First-principles data

pyrite-type MgO₂ | derived from G0W0@HSE06 | band gap increase from HSE06 to G0W0 2.32 eV
K₄ZnP₂ (No. 166), start: HSE06 | derived from G0W0@HSE06 | band gap increase from HSE06 to G0W0 0.69 eV